With DFT-r2SCAN, we obtain for Sc5Co4Rh (P4/mmm) a mean Bader charge (Sc) of 1.45 e, a mean Bader charge (Co) of -1.41 e and a mean Bader charge (Rh) of -1.62 e.
With DFT-r2SCAN, we obtain for Y2Rh5Ge2Bi (P4/mbm) a mean Bader charge (Y) of 1.76 e, a mean Bader charge (Rh) of -0.76 e, a mean Bader charge (Ge) of 0.06 e and a mean Bader charge (Bi) of 0.15 e.
With DFT-r2SCAN, we obtain for MnNi6Pt5 (Cmmm) a mean Bader charge (Mn) of 0.88 e, a mean Bader charge (Ni) of 0.30 e and a mean Bader charge (Pt) of -0.54 e.
With r²SCAN+rVV10, we obtain for Pb2HfS4 (Pbam) a mean Bader charge (Pb) of 1.11 e, a mean Bader charge (Hf) of 2.27 e and a mean Bader charge (S) of -1.12 e.
With DFT-r2SCAN, we obtain for Y3Si (Pnma) a mean Bader charge (Y) of 0.88 e and a mean Bader charge (Si) of -2.64 e.
Calculations on KZnCrCl6 (P-31c) with r²SCAN+U+rVV10 yield a mean Bader charge (K) of 0.88 e, a mean Bader charge (Zn) of 1.24 e, a mean Bader charge (Cr) of 1.68 e and a mean Bader charge (Cl) of -0.63 e.
Calculations on CsBiUO6 (Imma) with DFT-r2SCAN yield a mean Bader charge (Cs) of 0.92 e, a mean Bader charge (Bi) of 2.65 e, a mean Bader charge (U) of 3.04 e and a mean Bader charge (O) of -1.10 e.
With DFT-r2SCAN, we obtain for Y3S2 (R-3c) a mean Bader charge (Y) of 1.24 e and a mean Bader charge (S) of -1.85 e.